{"formula": "Zr₄TaNb₄V₃N₄", "sg": "I4mm", "xc": "r2SCAN", "unit-cell volume [Å³]": 464.7, "number of formula units Z": 2}
{"formula": "ZnAlNSe", "sg": "R3m", "xc": "PBEsol+U", "unit-cell volume (hexagonal axes, 12 atoms) [Å³]": 183.1, "volume per atom [Å³]": 15.26}
{"formula": "NaLiTa₂S₄", "sg": "P-3m1", "xc": "PBEsol", "unit-cell volume [Å³]": 130.9, "number of atoms in the cell": 8}
{"formula": "sodium lutetium sulfide (NaLuS₂)", "sg": "R-3m", "xc": "r2SCAN", "unit-cell volume (hexagonal axes) [Å³]": 259.1, "number of atoms in the cell": 12}
{"formula": "molybdenum diselenide (MoSe₂)", "sg": "P-6m2", "xc": "r2SCAN+rVV10", "unit-cell volume [Å³]": 67.80, "number of formula units Z": 1}
{"formula": "MnPTe₃", "sg": "R-3", "xc": "r2SCAN+rVV10", "unit-cell volume (hexagonal axes) [Å³]": 869.7, "number of atoms in the cell": 30}
{"formula": "Ba₃Ag₂Cd₂As₄", "sg": "P-3m1", "xc": "MACE-MPA-0 (machine-learned potential)", "unit-cell volume (11 atoms) [Å³]": 311.6}
{"formula": "YCu₆In₆", "sg": "Immm", "xc": "r2SCAN", "unit-cell volume [Å³]": 452.9, "number of atoms in the cell": 26}
{"formula": "HfNbAsP", "sg": "P6₃mc", "xc": "PBEsol", "unit-cell volume (Z = 2) [Å³]": 139.7}
{"formula": "LuNbO4", "sg": "P-4m2", "xc": "PET-OMat-S (machine-learned potential)", "unit-cell volume (Z = 1) [Å³]": 68.50}
{"formula": "hafnium monoboride (HfB)", "sg": "R-3m", "xc": "r2SCAN", "unit-cell volume (hexagonal axes, Z = 6) [Å³]": 158.5}
{"formula": "MgIn2N2", "sg": "R-3m", "xc": "r2SCAN", "unit-cell volume (hexagonal axes, Z = 3) [Å³]": 218.4}
{"formula": "AgAu₁₄Bi", "sg": "P4/mmm", "xc": "r2SCAN", "unit-cell volume [Å³]": 291.8, "number of formula units Z": 1}
{"formula": "α-strontium aluminate", "xc": "r2SCAN", "unit-cell volume [Å³]": 383.3, "number of formula units Z": 4}
{"formula": "CrRuTcO6", "sg": "R3", "xc": "r2SCAN+U", "unit-cell volume (hexagonal axes) [Å³]": 300.8, "number of formula units Z": 3}
{"formula": "ZrWCoSi₂", "sg": "I-4m2", "xc": "PBEsol", "unit-cell volume [Å³]": 149.4, "number of atoms in the cell": 10}